Computed values

At the r2SCAN meta-GGA level, Ag$_{2}$Pd$_{2}$RhO$_{6}$ (C2/m) shows a d$_{NN}$(Pd–O) of 2.02 Å, a d$_{NN}$(Rh–O) of 2.03 Å and a d$_{NN}$(Ag–O) of 2.08 Å.

According to r2SCAN meta-GGA, Y$_{2}$MnRh$_{4}$P$_{3}$ (P-4m2) has a d$_{NN}$(Rh–P) of 2.27 Å, a d$_{NN}$(Mn–Rh) of 2.41 Å and a d$_{NN}$(Y–P) of 3.04 Å.

According to r2SCAN meta-GGA, TiVMo$_{4}$ (C2/m) has a distance between nearest molybdenum atoms of 2.65 Å, a d$_{NN}$(V–Mo) of 2.70 Å and a d$_{NN}$(Ti–Mo) of 2.73 Å.

According to r2SCAN+rVV10, C$_{16}$H$_{13}$ClO$_{3}$S (P-1) has a d$_{NN}$(C–H) of 1.08 Å, a d$_{NN}$(C–O) of 1.36 Å, a distance between nearest carbon atoms of 1.37 Å, a d$_{NN}$(O–S) of 1.44 Å and a d$_{NN}$(C–Cl) of 1.74 Å.

At the r2SCAN meta-GGA level, Mg$_{3}$Pd$_{4}$In (I4/mmm) shows a d$_{NN}$(Mg–Pd) of 2.74 Å and a d$_{NN}$(Pd–In) of 2.77 Å.

At the r2SCAN+rVV10 level, Rb$_{3}$U$_{2}$NpTe$_{6}$ (C2/m) shows a d$_{NN}$(Np–Te) of 3.18 Å, a d$_{NN}$(U–Te) of 3.19 Å and a d$_{NN}$(Rb–Te) of 3.63 Å.

At the r2SCAN meta-GGA level, V$_{3}$Mo$_{3}$Ge$_{2}$ (R32) shows a d$_{NN}$(V–Mo) of 2.41 Å and a d$_{NN}$(V–Ge) of 2.66 Å.

At the r2SCAN meta-GGA level, Sc$_{6}$SnGe$_{2}$S$_{3}$ (C2/m) shows a d$_{NN}$(Sc–S) of 2.61 Å, a d$_{NN}$(Sc–Ge) of 2.70 Å and a d$_{NN}$(Sc–Sn) of 2.83 Å.

According to r2SCAN meta-GGA, ytterbium dodecaboride (YbB$_{12}$) (Fm-3m) has a distance between nearest boron atoms of 1.71 Å and a d$_{NN}$(Yb–B) of 2.77 Å.

According to r2SCAN meta-GGA, V$_{9}$Au$_{2}$Al (Pmmm) has a distance between nearest vanadium atoms of 2.39 Å, a d$_{NN}$(V–Al) of 2.69 Å and a d$_{NN}$(V–Au) of 2.71 Å.

According to r2SCAN meta-GGA, V12Al3Sn (Pmmm) has a distance between nearest vanadium atoms of 2.33 Å, a d$_{NN}$(V–Al) of 2.65 Å and a d$_{NN}$(V–Sn) of 2.74 Å.

According to r2SCAN meta-GGA, Na8TiP4 (Fd-3m) has a d$_{NN}$(Ti–P) of 2.41 Å, a d$_{NN}$(Na–Ti) of 2.90 Å and a d$_{NN}$(Na–P) of 2.94 Å.

According to r2SCAN meta-GGA, HoRuGe (Pnma) has a d$_{NN}$(Ru–Ge) of 2.51 Å and a d$_{NN}$(Ho–Ru) of 2.91 Å.

At the r2SCAN meta-GGA level, calcium hydrogen phosphate (CaHPO$_{4}$) (P1) shows a d$_{NN}$(H–O) of 1.01 Å, a d$_{NN}$(P–O) of 1.51 Å and a d$_{NN}$(Ca–O) of 2.27 Å.

At the r2SCAN+rVV10 level, CoTiSe$_{4}$ (P2/m) shows a d$_{NN}$(Co–Se) of 2.40 Å and a d$_{NN}$(Ti–Se) of 2.50 Å.

According to r2SCAN+rVV10, BaDyCuTe$_{3}$ (Cmcm) has a d$_{NN}$(Cu–Te) of 2.64 Å, a d$_{NN}$(Dy–Te) of 3.01 Å and a d$_{NN}$(Ba–Te) of 3.45 Å.